Computed values

Compound & Space group & Functional & Density of states within about 0.2 eV of the Fermi level [states/eV per atom] \\
\hline
Mg2Ag6B & Fm-3m, No. 225 & PBEsol & 0.248 \\